Calculated properties

compound & symmetry & method & maximum absolute local magnetic moment on Ru (atomic-sphere integration) [Bohr magnetons] \\
\hline
SrGeRuO$_{5}$ & C2/c & HSE06 & 0.97 \\